Within r2SCAN+rVV10, Bi4InS7 (bismuth indium sulfide) [Cm, No. 8] (remark: metallic, and in good metals electrons carry most of the heat) is found to have a K/G of 3.32, a vl of 3.00 km s⁻¹, a S-wave velocity VS of 1.39 km s⁻¹, a Debye-averaged speed of sound of 1.57 km s⁻¹, a TD of 160 K and a theoretical minimum κL of 0.38 W/mK.